An Au substitutional on Zn (Au(Zn)) (site 3 of 5) in ordered BeZnS₁.₆Te₀.₄ (#8) (substituted fraction x = 1/10) was studied in r²SCAN+D4, where its computed maximum bandgap in the neighbourhood of the Fermi energy equals 1.456 eV and its computed HOMO-LUMO gap equals 0.000 eV. A neutral vacancy on the Te sublattice (V(Te)) (next to 1 Mg and 3 Zn) in ordered Mg₀.₂Zn₀.₈S₀.₆Te₀.₄ (#8) (supercell of 30 atoms) was studied in HSE06, where its computed maximum bandgap in the neighbourhood of the Fermi energy equals 1.581 eV and its computed HOMO-LUMO gap equals 1.581 eV. Within HISS+SOC, rock salt lead(II) selenide (#225) is found to have a computed maximum bandgap in the neighbourhood of the Fermi energy of 0.242 eV and a computed HOMO-LUMO gap of 0.242 eV. Experiment gives it a band gap of 0.27 eV (cubic, 300 K). Neutral interstitial Sn (Snᵢ) in Sn₃GeSi₂ (#119) (supercell of 30 atoms) was studied in r2SCAN, where its computed maximum bandgap in the neighbourhood of the Fermi energy equals 0.430 eV and its computed HOMO-LUMO gap equals 0.430 eV.